DFT results

According to HSE06, cubic BaNbO6RbSn [F-43m] (temperature: 300) has a lattice thermal conductivity along the most conductive direction at 300 K from the Boltzmann transport equation with HSE06 of 8.50 W/m-K, an average lattice thermal conductivity without isotope scattering at 300 K from the Boltzmann transport equation using HSE06 of 8.59 W/m-K, a relative contribution of four-phonon processes to the scattering of heat-carrying modes at 300 K, from the Boltzmann transport equation with HSE06 of 5.0 %, a phonon mean free path at 50% cumulative lattice thermal conductivity at 300 K (BTE, HSE06) of 37.8 nm, a 300 K lattice thermal conductivity (LTC) along a from the Peierls–Boltzmann equation using HSE06 of 8.50 W/m-K and a κL along b at 300 K (BTE, HSE06) of 8.50 W/m-K.
At the HSE06 level, BaLa4Si3O13 [P63] (temperature: 300) shows a lattice thermal conductivity along the most conductive direction at 300 K from the Boltzmann transport equation with HSE06 of 1.39 W/m-K, an average lattice thermal conductivity without isotope scattering at 300 K from the Boltzmann transport equation using HSE06 of 1.40 W/m-K, a relative contribution of four-phonon processes to the scattering of heat-carrying modes at 300 K, from the Boltzmann transport equation with HSE06 of 21.0 %, a phonon mean free path at 50% cumulative lattice thermal conductivity at 300 K (BTE, HSE06) of 18.5 nm, a 300 K lattice thermal conductivity (LTC) along a from the Peierls–Boltzmann equation using HSE06 of 1.39 W/m-K and a κL along b at 300 K (BTE, HSE06) of 1.39 W/m-K.